Calculations on ScMg2Au4Zn (space group R-3m) with r2SCAN yield a hyperbolic spectral bandwidth Δ(ħω) of 0.00 eV and a mean ε2 over 800–2500 nm (interband only, no Drude term) of 49.
Calculations on orthorhombic BaPdIn$_4$ (space group Pmma) with r2SCAN yield a hyperbolic spectral bandwidth Δ(ħω) of 0.00 eV and a mean ε2 over 800–2500 nm (interband only, no Drude term) of 40.
Calculations on trigonal Hf$_3$Rh$_2$Ir (space group P$\bar{3}$m1) with r2SCAN yield a hyperbolic spectral bandwidth Δ(ħω) of 0.00 eV and a mean ε2 over 800–2500 nm (interband only, no Drude term) of 32.
Calculations on MgIr2In4 (space group R-3m) with r2SCAN yield a hyperbolic spectral bandwidth Δ(ħω) of 0.00 eV and a mean ε2 over 800–2500 nm (interband only, no Drude term) of 34.
Calculations on orthorhombic YNi$_5$Si$_2$ (space group Immm) with r2SCAN yield a hyperbolic spectral bandwidth Δ(ħω) of 0.00 eV and a mean ε2 over 800–2500 nm (interband only, no Drude term) of 47.
With r2SCAN, we obtain for orthorhombic LaMgNiIn$_3$ (space group Pmma) a hyperbolic spectral bandwidth Δ(ħω) of 0.00 eV and a mean ε2 over 800–2500 nm (interband only, no Drude term) of 38.
With r2SCAN, we obtain for Cu6GaSn (space group Pmm2) a hyperbolic spectral bandwidth Δ(ħω) of 0.00 eV and a mean ε2 over 800–2500 nm (interband only, no Drude term) of 16.
With r2SCAN, we obtain for YSc3Pd8Sn4 (space group R-3m) a hyperbolic spectral bandwidth Δ(ħω) of 0.00 eV and a mean ε2 over 800–2500 nm (interband only, no Drude term) of 28.
Calculations on tetragonal CaCu$_2$As$_2$ (space group I4/mmm) with r2SCAN yield a hyperbolic spectral bandwidth Δ(ħω) of 0.00 eV and a mean ε2 over 800–2500 nm (interband only, no Drude term) of 20.
With r2SCAN, we obtain for tetragonal Sc$_3$Ir$_2$Pd (space group P4/mmm) a hyperbolic spectral bandwidth Δ(ħω) of 0.00 eV and a mean ε2 over 800–2500 nm (interband only, no Drude term) of 42.
Calculations on Y3Pd4Al7 (space group C2/m) with r2SCAN yield a hyperbolic spectral bandwidth Δ(ħω) of 0.00 eV and a mean ε2 over 800–2500 nm (interband only, no Drude term) of 46.
Calculations on rhombohedral La$_3$YPt$_8$ (space group R3m) with r2SCAN yield a hyperbolic spectral bandwidth Δ(ħω) of 0.00 eV and a mean ε2 over 800–2500 nm (interband only, no Drude term) of 46.
With r2SCAN, we obtain for Rh3In2Se2 (space group R-3m) a hyperbolic spectral bandwidth Δ(ħω) of 0.00 eV and a mean ε2 over 800–2500 nm (interband only, no Drude term) of 21.
Calculations on LaCu5Zn7 (space group Imm2) with r2SCAN yield a hyperbolic spectral bandwidth Δ(ħω) of 0.00 eV and a mean ε2 over 800–2500 nm (interband only, no Drude term) of 55.
Calculations on tetragonal BaPdAuGaSn (space group P4/nmm) with r2SCAN yield a hyperbolic spectral bandwidth Δ(ħω) of 0.00 eV and a mean ε2 over 800–2500 nm (interband only, no Drude term) of 33.
Calculations on tetragonal Lu$_3$Ru$_2$Hg (space group P4/mmm) with r2SCAN yield a hyperbolic spectral bandwidth Δ(ħω) of 0.00 eV and a mean ε2 over 800–2500 nm (interband only, no Drude term) of 18.
With r2SCAN, we obtain for tetragonal SrPd$_2$GaAs (space group P4/nmm) a hyperbolic spectral bandwidth Δ(ħω) of 0.00 eV and a mean ε2 over 800–2500 nm (interband only, no Drude term) of 29.
With r2SCAN, we obtain for hexagonal Ta$_2$V$_3$Cu (space group P6$_3$/mmc) a hyperbolic spectral bandwidth Δ(ħω) of 0.00 eV and a mean ε2 over 800–2500 nm (interband only, no Drude term) of 60.
Calculations on CaRhIn (space group P-62m) with r2SCAN yield a hyperbolic spectral bandwidth Δ(ħω) of 0.00 eV and a mean ε2 over 800–2500 nm (interband only, no Drude term) of 39.
Calculations on monoclinic La$_3$Ni$_3$Ge (space group C2/m) with r2SCAN yield a hyperbolic spectral bandwidth Δ(ħω) of 0.00 eV and a mean ε2 over 800–2500 nm (interband only, no Drude term) of 43.
Calculations on Nb5V2Mo5 (space group C2/m) with r2SCAN yield a hyperbolic spectral bandwidth Δ(ħω) of 0.00 eV and a mean ε2 over 800–2500 nm (interband only, no Drude term) of 51.
With r2SCAN, we obtain for orthorhombic Mg$_3$Ga$_{13}$ (space group Amm2) a hyperbolic spectral bandwidth Δ(ħω) of 0.00 eV and a mean ε2 over 800–2500 nm (interband only, no Drude term) of 130.
With r2SCAN, we obtain for CuGa (space group Pnma) a hyperbolic spectral bandwidth Δ(ħω) of 0.00 eV and a mean ε2 over 800–2500 nm (interband only, no Drude term) of 41.
With r2SCAN, we obtain for orthorhombic Ta$_2$NbMoB$_4$ (space group Amm2) a hyperbolic spectral bandwidth Δ(ħω) of 0.00 eV and a mean ε2 over 800–2500 nm (interband only, no Drude term) of 33.
Calculations on hexagonal SmZnGa (space group P6$_3$/mmc) with r2SCAN yield a hyperbolic spectral bandwidth Δ(ħω) of 0.02 eV and a mean ε2 over 800–2500 nm (interband only, no Drude term) of 34.
Calculations on tetragonal Rh$_3$Al (space group I4/mmm) with r2SCAN yield a hyperbolic spectral bandwidth Δ(ħω) of 0.00 eV and a mean ε2 over 800–2500 nm (interband only, no Drude term) of 61.
With r2SCAN, we obtain for monoclinic YScW$_2$C$_3$ (space group Cm) a hyperbolic spectral bandwidth Δ(ħω) of 0.00 eV and a mean ε2 over 800–2500 nm (interband only, no Drude term) of 35.
With r2SCAN, we obtain for orthorhombic LaIrAl$_4$ (space group Cmcm) a hyperbolic spectral bandwidth Δ(ħω) of 0.00 eV and a mean ε2 over 800–2500 nm (interband only, no Drude term) of 40.
Calculations on rhombohedral BaAg$_2$Au (space group R$\bar{3}$m) with r2SCAN yield a hyperbolic spectral bandwidth Δ(ħω) of 0.00 eV and a mean ε2 over 800–2500 nm (interband only, no Drude term) of 28.
With r²SCAN+rVV10, we obtain for Ba2LaYS4 (space group P2/m) a hyperbolic spectral bandwidth Δ(ħω) of 0.00 eV and a mean ε2 over 800–2500 nm (interband only, no Drude term) of 1.9.
With r2SCAN, we obtain for monoclinic Hf$_2$Ni$_5$Cu$_2$ (space group C2/m) a hyperbolic spectral bandwidth Δ(ħω) of 0.00 eV and a mean ε2 over 800–2500 nm (interband only, no Drude term) of 47.
With r2SCAN, we obtain for LaMgAg2 (space group R-3m) a hyperbolic spectral bandwidth Δ(ħω) of 0.00 eV and a mean ε2 over 800–2500 nm (interband only, no Drude term) of 22.